r2SCAN+U run on FeVO3(OH) (space group Cc) finished: volume of the conventional unit cell = 253.4 Å³, number of formula units Z = 4, volume per atom = 9.050 Å³
DFT (r2SCAN) run on Cu3Ta7O19 (space group P63/m) finished: volume of the unit cell = 679.2 Å³, number of atoms in the cell = 58
MACE-MPA-0 (machine-learned potential) run on TiNbO4 (space group Cmmm) finished: cell volume = 138.3 Å³, number of atoms in the cell = 12, volume per atom = 11.53 Å³
DFT (r2SCAN) run on Y6Bi17CoO36 (space group P1) finished: unit cell volume = 1033 Å³, number of formula units Z = 1
PET-MAD-S 1.6 (machine-learned potential) run on Mg3SnSe2Te2 (space group R3m) finished: volume of the conventional unit cell (hexagonal axes) = 600.8 Å³, number of formula units Z = 3
hybrid DFT (HSE06) run on CaMg2Ni2 (space group I4/mmm) finished: unit cell volume (10 atoms) = 190.3 Å³, volume per atom = 19.03 Å³
DFT-PBEsol run on Sc3PtGaAl2SnGe (space group Ima2) finished: cell volume = 653.1 Å³, number of formula units Z = 4
DFT-PBEsol run on MnRh2S4 (space group Fd-3m) finished: cell volume V = 947.7 Å³, number of formula units Z = 8, volume per atom = 16.92 Å³
r2SCAN+D4 run on Rb2CdCl2Br2 (space group I4/mmm) finished: conventional cell volume = 461.1 Å³, number of formula units Z = 2, volume per atom = 32.94 Å³
DFT-PBEsol run on Cu8Li3Zn3 (space group C2/m) finished: conventional cell volume = 332.1 Å³, number of formula units Z = 2, volume per atom = 11.86 Å³
r2SCAN+rVV10 run on PdPtI4 (space group C2/c) finished: volume of the conventional unit cell = 763.9 Å³, number of formula units Z = 4
AM05+U run on BaSr3O4 (space group Pm-3m) finished: volume of the conventional unit cell = 145.1 Å³, number of formula units Z = 1
DFT-PBE run on LaLuTi2O6 (space group P4/mmm) finished: unit cell volume = 119.3 Å³, number of atoms in the cell = 10
DFT-PBE run on Au3Cu3Bi2 (space group Amm2) finished: volume of the unit cell = 311.3 Å³, number of atoms in the cell = 16
DFT (r2SCAN) run on LuPt3B (space group P4mm) finished: unit cell volume = 77.45 Å³, number of atoms in the cell = 5, volume per atom = 15.49 Å³
PET-OMat-S (machine-learned potential) run on Ni5Al3 (space group Cmmm) finished: cell volume (16 atoms) = 185.8 Å³, volume per atom = 11.61 Å³
DFT (r2SCAN) run on Cu3Ge15O26 (space group Cm) finished: volume of the unit cell (88 atoms) = 909.0 Å³
DFT-PBEsol run on Ag2MgS2 (space group P21/c) finished: unit cell volume = 191.5 Å³, number of atoms in the cell = 10
DFT (r2SCAN) run on SrMgPd2Si2 (space group P-3m1) finished: unit cell volume (Z = 1) = 116.4 Å³, volume per atom = 19.40 Å³
DFT (r2SCAN) run on SrPd2As (space group Pnma) finished: volume of the unit cell = 320.0 Å³, number of formula units Z = 4
SG4 run on lanthanum orthoantimonate (space group I41/a) finished: unit cell volume = 337.8 Å³, number of formula units Z = 4
r2SCAN+D4 run on pyrochlore ytterbium titanate finished: cell volume (Z = 8) = 997.9 Å³
DFT (r2SCAN) run on LaCd2Al3 (space group P6/mmm) finished: volume of the unit cell (6 atoms) = 130.9 Å³
DFT (r2SCAN) run on Hf5Ge3 (space group P63/mcm) finished: unit cell volume (Z = 2) = 303.4 Å³, volume per atom = 18.96 Å³